formula & space group & case & functional & remark & computed VBM–CBM gap [eV] & experimental value \\
\hline
SnTiO$_{4}$ & Cmmm, No. 65 & - & DD-r²SCANH with spin-orbit coupling & - & 3.98 & - \\
KN$_{2}$P & I-42d, tetragonal & - & HSE06 & - & 5.27 & - \\
NaCaUBr6 & P-31c & - & r²SCAN+U & - & 2.44 & - \\
V$_{2}$AgCl$_{8}$ & C2/m, No. 12 & - & r²SCAN+U+rVV10 & - & 0.00 & - \\
Am$_{2}$CN$_{2}$Cl$_{2}$ & C2/m, No. 12 & - & HSE06 & - & 1.92 & - \\
K$_{2}$TeBr$_{4}$I$_{2}$ & C2/m, No. 12 & -2% biaxial strain in the (010) plane & HSEsol & - & 2.42 & - \\
TaRaKS$_{4}$ & P2$_{1}$/m, No. 11 & - & r²SCAN+rVV10 & - & 2.92 & - \\
C$_{6}$H$_{12}$O$_{4}$S & P2$_{1}$, No. 4 & - & r²SCAN+rVV10 & - & 4.26 & - \\
Nb$_{2}$Te$_{2}$Se & C2/m, No. 12 & - & HSE06 & - & 0.00 & - \\
MoNF$_{3}$ & P-1, No. 2 & - & HSE06 & - & 3.76 & - \\
Cd$_{3}$Mg$_{2}$S$_{3}$Se$_{2}$ & R3m, No. 160 & +3% biaxial strain in the (0001) plane, other dimensions held & r²SCAN+rVV10 & - & 1.37 & - \\
Y$_{2}$Ge$_{3}$N$_{4}$ & P-42$_{1}$m, No. 113 & - & HSE06 & - & 1.71 & - \\
RbCmSe$_{2}$ & R-3m, No. 166 & - & r²SCAN+rVV10 & - & 2.24 & - \\
BiSm$_{2}$SbO$_{7}$ & C222$_{1}$, No. 20 & - & HSE06 & 4f levels left out & 3.61 & - \\
Co$_{2}$MnTa & Fm-3m, No. 225 & - & HSE06 & - & 0.00 & - \\
KBrO$_{3}$ & R3m, No. 160 & - & r2SCAN & - & 4.20 & - \\
PaRbOCl$_{4}$ & C2/m, No. 12 & - & HSE06 & - & 4.50 & - \\
titanite-type TaAlCaO$_{5}$ & - & - & HSE06 & - & 5.58 & - \\
NaTlCl4 & I41/a & - & r²SCAN+rVV10 & - & 2.45 & - \\
NbS$_{2}$ & P6$_{3}$/mmc, No. 194 & -3% uniaxial strain along [11-20] & LAK & - & 0.00 & unstrained NbS2 (phase not stated): band gap = 0 eV (a metal, no gap) \\
Zn$_{2}$MgCdTe$_{4}$ & I-4, No. 82 & - & r²SCAN+D3(BJ) & - & 1.96 & - \\
ZnNi$_{2}$Mo & P4/mmm, No. 123 & - & r2SCAN & - & 0.00 & - \\
Ca$_{3}$Sr$_{3}$Ge$_{10}$ & C2, No. 5 & - & PBEsol & - & 0.00 & - \\
AlSbO4 & Cmm2 & - & HSE06 & - & 1.35 & - \\